First-principles data

At the DFT (r2SCAN) level, NbTaC (space group P21/m, No. 11) shows a magnetic moment of 0.00 μB per formula unit. At the DFT (r2SCAN) level, TiNb2O6 (space group P321) shows a magnetic moment of 2.00 μB/formula unit. According to DFT-PBEsol, AgMn3N (space group P-4m2, No. 115) has a total spin moment per formula unit of 0.00 μB. According to r2SCAN+U+rVV10, MnWO7Se (space group P-3, No. 147) (remark: the magnetic order is undecided) has a net magnetic moment of 3.0 μB per formula unit. According to DFT-PBE, V2YLaO6 (space group P4/mmm, No. 123) (remark: another spin order may be lower) has a magnetic moment of 2.63 μB per formula unit. According to vdW-DF3-opt2, SnSrS2 (space group Pm, No. 6) has a net magnetic moment of 0.00 μB per formula unit. At the DFT-PBE level, Ga3Zr5 (space group I4/mcm, No. 140) shows a magnetic moment of 0.00 μB/formula unit. According to hybrid DFT (HSE06), GaCu3Ti2 (space group Cmmm, No. 65) (remark: another spin order may be lower) has a total magnetic moment of 3.23 μB/formula unit.